Calculated properties

At the DFT-r2SCAN level, La3Cu6Ga5 (Immm) shows an imaginary part of the interband dielectric function at 3 eV of 13 and an imaginary part of the interband dielectric function at 5 eV of 8.8. According to DFT-r2SCAN, Ca5Y3S8 (R-3m, No. 166) has an imaginary part of the interband dielectric function at 3 eV of 0.42 and an imaginary part of the interband dielectric function at 5 eV of 3.9.